{"formula": "α-sodium monouranate", "xc": "DFT-r2SCAN", "net magnetic moment [μB per atom]": 0.00}